With r2SCAN+rVV10, we obtain for monoclinic Si₂Sb₂Te (No. 13) a density of 4.89 g/cm^3, an E_hull (compound itself excluded from the hull) of 79 meV per atom, an E_coh of 3.51 eV per atom and a DOS(E_F) of 0.09 per eV per atom.